DFT results

At the SOGGA level, CoMgMn₂ (space group F4̄3m) (remark: not the ground state) shows a volume of the unit cell (16 atoms) of 206.8 Å³ and a volume per atom of 12.93 Å³.

According to GGA-PBEsol, MoO₈WZr (space group Cm) has a volume of the unit cell of 366.0 Å³, a number of atoms in the cell of 22 and a volume per atom of 16.63 Å³.

At the GGA-PBEsol level, pyrite-type Se₂Zn shows a unit cell volume (Z = 4) of 243.6 Å³.

According to AM05, Ag₂SSe₂Sn (space group Cmc2₁) has a unit cell volume of 637.3 Å³ and a number of atoms in the cell of 24.